crystal & symmetry & case & method & mean tensile surface stress (τ11 + τ22)/2 [N/m] \\
\hline
C15 LaRh2 & - & (110) slab, half a layer of Rh termination above LaRh & r2SCAN & 1.4 \\
Ba4Hf3S10 & I4/mmm, No. 139 & (001) slab, S termination above Ba & r²SCAN+rVV10 & 0.5 \\